DFT results

Calculations on YNi2B2C in I4/mmm with PBEsol yield an average volume per atom of 10.6 Å3/atom. With r2SCAN+rVV10, we obtain for Bi2Se3 in P212121 a calculated lowest direct bandgap of 1.16 eV. In experiments on Bi2Se3 (tetradymite, R-3m), the band gap is 0.27 eV (298 K).